DFT results

AlB2(0001) (P6/mmm)/Au(111) (Fm-3m), fit 2
functional: r²SCAN+rVV10
work per unit area to separate the interface into two free surfaces: 2.88 J m⁻²
minimum distance across the interface d_min: 2.44 Å
interfacial contact potential: -0.636 eV